Formula  Symmetry  System  Method  Remark  Result
triclinic K2CdFeCl6  P-1, #2  -  r2SCAN+U+rVV10  -  E above hull 33 meV per atom; D_calc 3.07 g/cc
monoclinic InGa3N4  Cm, #8  nitrogen vacancy defect, site 2a at 0.43 0 0.74  DD-RSH-CAM  further charges may be stable  (+/0) charge transition level above the VBM 2.43 eV; (+/0) charge transition level below the CBM 0.02 eV
ZrRhBi  F-43m  -  QSGW  -  minimum direct band gap (QSGW) 1.69 eV
monoclinic IrP2  P21/c, #14  (1 0 0) face  band alignment in G0W0 (on r2SCAN's bands)  -  IP (G0W0, most stable surface) 5.97 eV; surface EA (G0W0) 4.76 eV
tetragonal LaRh2SbP  P4/nmm, #129  -  r²SCAN  -  mean net atomic charge of La from Bader analysis 1.59 e; mean net atomic charge of Rh from Bader analysis -0.55 e; mean net atomic charge of Sb from Bader analysis -0.05 e; mean net atomic charge of P from Bader analysis -0.44 e
MoO3  P63/m  -  r²SCAN  -  depth of the electron polaron state below the conduction band minimum 1.38 eV; self-trapping energy EST for electrons 0.51 eV
Pu3AsO3  R-3  -  r²SCAN  -  magnetic moment per atom 2.14 μ_B/atom
hexagonal Li2O2  -  -  r2SCAN with HSE06 band edges  only lower bounds  p-type doping limit above the VBM -0.69 eV; depth of the n-type pinning level below EC 2.21 eV